formula  space group  functional  remark  magnetic moment per formula unit [μB]
SiTe  R3m  optB86b-vdW  -  0.00
trigonal ZrBe2H2  P-3m1  r2SCAN meta-GGA  -  0.00
tetragonal GdCo2B2  I4/mmm  r2SCAN meta-GGA  -  7.0
monoclinic FeCo2Pt3  Cm  HSE06 hybrid DFT  another spin order may be lower  8.44
trigonal Sc3O  P-3m1  r2SCAN meta-GGA  the magnetic order is undecided  1.78
cubic HfCl  Fm-3m  r2SCAN meta-GGA  -  0.00
Ba3SnIr2O9  P63/mmc  r2SCAN meta-GGA  -  0.00
KUTiTe5  Pmma  r2SCAN+rVV10  -  0.00
tetragonal Mg3Au2  P4/mbm  r2SCAN meta-GGA  -  0.00
ZnGa2S4  P-42m  r2SCAN meta-GGA  -  0.00
orthorhombic NaCuO  Cmcm  HSE06 hybrid DFT  -  0.00
NbB4N4  P3m1  DFT (PBE)  -  0.00
cubic KTaSb2O6  Pa-3  r2SCAN+U  -  0.00
cubic MnPd2As  Fm-3m  MS2  -  4.35
orthorhombic NiPd3  Cmcm  r2SCAN meta-GGA  -  1.95
LiHgAsS4  I-4  r2SCAN+rVV10  -  0.00
ZrVGe  I4/mmm  r2SCAN meta-GGA  -  0.00
orthorhombic SrCo2O3  Cmmm  r2SCAN meta-GGA  doubtful; another spin order may be lower  2.79
monoclinic Cu2SbBr6  C2/m  r2SCAN+U+rVV10  -  1.00
orthorhombic PtFeCo6  Cmmm  AM05  another spin order may be lower  12.75
Li2MgSnSe4  Pc  r2SCAN+rVV10  -  0.00
cubic FeF3  Fd-3m  r2SCAN+U  -  0.00
orthorhombic CuAu2O4  Fddd  r2SCAN meta-GGA  -  0.00
orthorhombic NbNSe  Pmmn  r2SCAN meta-GGA  -  0.00